r2SCAN+U predicts that Ti20Ba3O40 (C2/m, No. 12) has an electron density of states mass of 9.0 m_e, an effective density of conduction states at 300 K of 6.8e+20 per cm³, a distance to the next conduction band of its spin of 0.00 eV, a distance to the conduction bottom of the other spin of 0.02 eV, a hole density of states mass of 10 m_e and an effective density of valence states at 300 K of 8.4e+20 per cm³. r2SCAN shifted to the HSE06 gap with spin–orbit coupling gives BiNa2CsCl6 (R3, No. 146) a refractive index at long wavelengths of 1.82, an electronic permittivity of 3.31, a refractive index at 589 nm of 1.88, a birefringence at long wavelengths of 0.010, a birefringence at 589 nm of 0.013 and a Abbe number of 17. r2SCAN+rVV10 gives a (110)-oriented Ti6ON2 surface (P42/mnm, No. 136) a work function of 3.70 eV. r2SCAN predicts that CuSbOSe (Aem2, No. 39) has a quadrupole coupling size (Sb) of 273 MHz, a highest NQR line (Sb) of 81.2 MHz, a field gradient Vzz (O) of 8.56 ×10²¹ V/m², a field gradient's asymmetry (O) of 0.66, a quadrupole coupling size (O) of 5.30 MHz and a highest NQR line (O) of 1.48 MHz.